Simulation summary

With GFN1-xTB (tight binding), we obtain for zinc-blende AlP (space group F-43m) (+1% uniaxial strain along [111]) a strain energy E_s of 0.784 meV/atom and a uniaxial tensile stress (negative in compression) of 1.139 GPa.